Formula & Symmetry & System & Functional & Remark & Result \\
\hline
Ba2Pt3Sn4Ge & P-4m2 & - & DFT (r2SCAN) & - & barium electric field gradient (V$_{zz}$) -4.09 ×10²¹ V/m²; EFG asymmetry parameter η at the Ba site 0.27; unsigned quadrupole coupling constant (QCC) of Ba 23.4 MHz; highest nuclear quadrupole resonance frequency of barium 11.8 MHz; germanium electric field gradient (V$_{zz}$) -14.9 ×10²¹ V/m²; EFG asymmetry parameter η at the Ge site 0.00 \\
hexagonal Ti$_{6}$RuBi$_{2}$ & P-62m & - & DFT (r2SCAN) & - & theoretical bandgap energy 0.00 eV \\
monoclinic HfNbFeSi$_{2}$ & C2/m & - & DFT (r2SCAN) & - & 5d orbital population per Hf atom (occupied states) 3.2; occupied Hf 5d band center relative to the Fermi level -3.00 eV; 4d orbital population per Nb atom (occupied states) 4.4; occupied Nb 4d band center relative to the Fermi level -2.39 eV; 3d orbital population per Fe atom (occupied states) 7.0; occupied Fe 3d band center relative to the Fermi level -2.09 eV \\
tetragonal La$_{2}$IrPt$_{3}$Si$_{4}$ & P-4m2 & - & DFT (r2SCAN) & - & theoretical E$_{gap}$ with SO coupling 0.00 eV \\
In2GaF5 & P4/mmm & - & DFT (r2SCAN) & - & mean Bader charge on indium atoms 0.94 e; mean Bader charge on gallium atoms 2.18 e; mean Bader charge on fluorine atoms -0.81 e \\
rhombohedral strontium fluorotitanate & R-3m & - & DFT (r2SCAN) & - & formation energy per atom -3.93 eV per atom \\
trigonal discandium carbide & P-3m1 & temperature: 600 K & DFT (r2SCAN) & - & phonon frequency below which 50% of the heat is carried 105 1/cm; phonon frequency below which 90% of the heat is carried 190 1/cm \\
BaSrAgBi & F-43m & - & DFT-PBEsol & - & G$_{Hill}$ 18.80 GPa; isotropic Young's modulus in the Voigt–Reuss–Hill (VRH) scheme 47.49 GPa; elastic stiffness coefficient c$_{11}$ 60.15 GPa; elastic stiffness coefficient c$_{12}$ 20.03 GPa; elastic stiffness coefficient c$_{44}$ 18.00 GPa; Poisson's ratio (Hill) 0.263 \\
Ru2VGa & Fm-3m & - & DFT (r2SCAN) & - & formation energy per atom -0.55 eV per atom \\
monoclinic Li$_{6}$Ho(BO$_{3}$)$_{3}$ & P2$_{1}$/c & B self-interstitial (B$_{i}$) & hybrid DFT (HSE06) & further charges may be stable; 4f levels left out & (+3/+1) charge transition level below the CBM 3.37 eV; (+1/−1) charge transition level below the CBM 1.97 eV; (−1/−2) charge transition level below the CBM 0.90 eV; (−2/−3) charge transition level below the CBM 0.36 eV \\
hexagonal AgBiTeSe & P6$_{3}$mc & - & r²SCAN and r²SCAN+rVV10 & - & highest polar longitudinal optical phonon frequency 189 1/cm \\
cubic Cs$_{2}$RbRhO$_{6}$ & Fm-3m & - & MS2 & doubtful: it includes the strain energy of another functional's geometry & formation energy per atom -0.63 eV per atom \\
antimonene/WS$_{2}$ heterobilayer & - & - & HSE06 with r²SCAN's spin-orbit shift & - & theoretical bandgap of WS$_{2}$ 2.044 eV; theoretical bandgap of antimonene 1.466 eV \\
rhombohedral Sr$_{2}$Mg(BO$_{3}$)$_{2}$ & R-3m & electrons in the conduction band & r²SCAN+SOC & - & maximum power factor per unit relaxation time (PF/τ) at 300 K 3.2 ×10¹⁰ W/(m K² s); maximum power factor per unit relaxation time (PF/τ) at 600 K 8.9 ×10¹⁰ W/(m K² s); maximum power factor per unit relaxation time (PF/τ) at 900 K 16 ×10¹⁰ W/(m K² s) \\
amorphous Si$_{0.412}$C$_{0.235}$N$_{0.353}$:H (15 at.% H, 2.798 g/cm3) & - & - & r²SCAN with HSE06's shift & a learned potential made the glass; this method failed a lab check: refractive index & n(633 nm) 2.170 \\
CrTa3(PO4)6 & R3 & - & r²SCAN+U and HSE06 & - & position of the strongest infrared absorption band 938 1/cm; I$_{IR}$ of the strongest band 14083 km/mol; total infrared absorption intensity 47707 km/mol; highest polar longitudinal optical phonon frequency 1306 1/cm \\
tetragonal Sr$_{4}$CaZn & P4/mmm & -2.4% (001) biaxial strain & hybrid DFT (HSE06) & - & mean atomic volume 44.3 Å^3/atom \\
cubic V$_{6}$SnSb & Pm-3 & - & DFT (r2SCAN) & - & electron–phonon mass-enhancement parameter λ 1.02; share of the total EPC constant due to the three lowest-frequency phonon branches 31 %; superconducting transition temperature 13 K; T$_{c}$ (anisotropic) 13 K; Tc (McMillan) 13 K; superconducting transition temperature from the Allen–Dynes formula 14 K \\
rhombohedral Cd$_{4}$Te$_{3}$Se & R3m & - & r²SCAN+rVV10 & - & mean Bader charge on cadmium atoms 0.66 e; mean Bader charge on tellurium atoms -0.60 e; mean Bader charge on selenium atoms -0.82 e \\
rhombohedral Sr$_{2}$NiGa & R3m & - & r²SCAN+rVV10 & - & magnetic moment per atom 0.00 μB per atom \\
orthorhombic SrAg$_{10}$Al$_{2}$ & Immm & - & DFT (r2SCAN) & - & magnetic moment per atom 0.00 μB per atom \\
Rb2KTeH & P4/mmm & +1% uniaxial strain along [100] & DFT-PBEsol & without LO-TO splitting & ω$_{max}$(Γ) 692 1/cm \\
K3LuTa2O8 & P-3m1 & - & r²SCAN+D3(BJ)-ATM & - & formation energy per atom -2.92 eV per atom \\
rhombohedral ZnGaAsS & R3m & - & DFT (LDA) & - & formation energy per atom -0.59 eV per atom \\
fcc Au (110)/rhombohedral CaGa$_{2}$As$_{2}$ (11-20) Schottky contact & - & - & r²SCAN+rVV10 with HSE06 band edges & this method failed a lab check: a barrier's change between two metals on one substrate & electron injection barrier 0.772 eV; hole injection barrier -0.369 eV \\
orthorhombic Sr$_{2}$ZnPAs & Cmc2$_{1}$ & - & DFT (r2SCAN) & - & softest optical mode frequency at q = 0 (negative if unstable) 70.52 1/cm; average lattice thermal conductivity at 300 K 1.484 W/(m·K); mean κ$_{lat}$ of the monoisotopic crystal at T = 300 K 1.490 W/(m·K) \\
trigonal AlCrAsO$_{6}$ & P-31c & - & r²SCAN+U & - & C$_{abs}$/V of a small sphere in water (400–700 nm) 3.9 μm²/μm³; C$_{abs}$/V of a small sphere in water (700–1350 nm) 13 μm²/μm³ \\
trigonal LiScPuCl$_{6}$ & P-31c & - & r²SCAN+U & - & E$_{hull}$ 20 meV atom⁻¹; density ρ 3.70 g/cm^3 \\
cubic V$_{6}$WSi & Pm-3 & - & DFT (r2SCAN) & - & mean atomic volume 13.5 Å^3/atom \\
trigonal Ti$_{3}$V$_{3}$C$_{2}$N$_{4}$ & P3m1 & - & DFT-PBEsol & - & softest optical mode frequency at q = 0 (negative if unstable) 120.1 1/cm \\
cubic MgRu$_{2}$Sn & Fm-3m & - & DFT (r2SCAN) & metallic, and in good metals electrons carry most of the heat & K/G 1.96; longitudinal elastic wave velocity (v$_{l}$) 5.63 km/s; sound velocity v$_{T}$ (shear mode) 3.11 km/s; average speed of sound 3.46 km/s; Θ$_{D}$ 413 K; minimum lattice thermal conductivity 1.1 W/(m·K) \\
monoclinic C$_{9}$H$_{12}$N$_{4}$O & P2$_{1}$ & - & r²SCAN+rVV10 & - & theoretical bandgap energy 3.72 eV \\